Simulation summary

With SCAN+rVV10, we obtain for AgS2Y (space group P3m1) a volume of the unit cell of 91.66 Å³ and a number of atoms in the cell of 4.
With rVV10, we obtain for aluminium trichloride (space group R-3) a unit-cell volume (hexagonal axes, Z = 6) of 536.4 Å³ and a volume per atom of 22.35 Å³.
With vdW-DF2, we obtain for Au2LaMgZn2 (space group P-3m1) a unit-cell volume of 137.4 Å³ and a number of formula units Z of 1.
With optPBE-vdW, we obtain for NbPt4V3 (space group I4/mmm) a cell volume V (Z = 2) of 239.6 Å³.
With DFT-PBEsol, we obtain for NbSi6TaW (space group Fmm2) a unit cell volume of 506.4 Å³ and a number of atoms in the cell of 36.
With DFT-PBEsol, we obtain for CdIn2Se2Te2 (space group C2) a cell volume V (Z = 2) of 440.5 Å³ and a volume per atom of 31.46 Å³.
With revPBE, we obtain for hexagonal close-packed molybdenum a unit-cell volume (2 atoms) of 32.64 Å³.
With DFT (r2SCAN), we obtain for As5SbSc6 (space group C2/m) a cell volume V (Z = 2) of 511.4 Å³ and a volume per atom of 21.31 Å³.